Calculated properties

In1 Ti1 Zr1 (I4mm, tetragonal) | HSE06 | volume of the unit cell: 123.1 Å³ | number of formula units Z: 2 | volume per atom: 20.51 Å³
K1 La1 Se6 Zr2 (P4/mmm, tetragonal) | PBEsol | volume of the unit cell (Z = 1): 275.9 Å³
HAlS2 (Pnma) | PBEsol (remark: doubtful) | conventional cell volume (Z = 4): 257.1 Å³ | volume per atom: 16.07 Å³
PdNi2Al (P4/mmm) | HSE06 | volume of the unit cell: 50.88 Å³ | number of formula units Z: 1
Al1 B1 Ga1 N3 (P3m1, trigonal) | rev-vdW-DF2 | unit cell volume: 163.4 Å³ | number of formula units Z: 2 | volume per atom: 13.61 Å³
Cu6 In1 Pt1 (P-6m2, hexagonal) | r²SCAN | cell volume V: 104.9 Å³ | number of atoms in the cell: 8
In4 Sb3 Se1 (I-42m, tetragonal) | SevenNet-0 (machine-learned potential) | unit cell volume (Z = 2): 578.5 Å³ | volume per atom: 36.15 Å³
Ir2 La1 Zr2 (I4/mmm, tetragonal) | BEEF-vdW | volume of the conventional unit cell: 232.3 Å³ | number of atoms in the cell: 10